First-principles data

Q: What does r²SCAN give for the (211) surface of tetragonal NbZr2Si2 (P4/mbm)?
A: The workfunction is 3.91 eV.

Q: What does LDA give for a (0001) film of FeCo4 (about 8 Å thick ({111} on the underlying cubic axes), with Pt for the outermost Co)?
A: The workfunction is 5.14 eV.

Q: What does r²SCAN give for the (11-22) surface of hexagonal Hf5Ge3 (P63/mcm)?
A: The workfunction is 3.84 eV.

Q: What does optB88-vdW give for a (001) surface slab of Pd2Ti (approximately 9 Å thick, with Au on the outermost Pd sites)?
A: The workfunction is 5.41 eV.

Q: What does r²SCAN give for the (10-12) surface of hexagonal Mo3Zr2C5 (P63/mmc)?
A: The workfunction is 3.94 eV.

Task: estimate the r²SCAN result for the (111) surface of cubic Al2Pd (Fm-3m) (top layer Al, then Pd).
Answer: workfunction 4.13 eV

Task: estimate the r2SCAN+rVV10 result for the (102) surface of SrPdIn6 (P4/mmm).
Answer: workfunction 4.10 eV

Q: What does r²SCAN give for the (131) surface of Y2CuSn6 (Cmmm)?
A: The workfunction is 4.02 eV.

Task: estimate the GGA-PBEsol result for the (11-20) surface of Zr3AsTe3 (P63/m).
Answer: workfunction 4.26 eV

Q: What does rev-vdW-DF2 give for the (0001) surface of trigonal ScTe2 (P-3m1)?
A: The workfunction is 5.82 eV.

Q: What does r²SCAN give for the (001) surface of orthorhombic Pt3RhY4 (Pmm2) (top layer Y, then Rh)?
A: The workfunction is 3.15 eV.

Task: estimate the HSE result for the (110) surface of V8Ir (I4/mmm) (12.6 Å film).
Answer: workfunction 4.97 eV